DFT results

| formula | symmetry | functional | result |
|---|---|---|---|
| CaZnGa2Si | Imm2 | PET-OMat-S (machine-learned potential) | unit cell volume (Z = 2) 195.8 Å³ |
| Zr2ZnAl | P4/mmm | r²SCAN | unit cell volume 75.24 Å³; number of formula units Z 1; volume per atom 18.81 Å³ |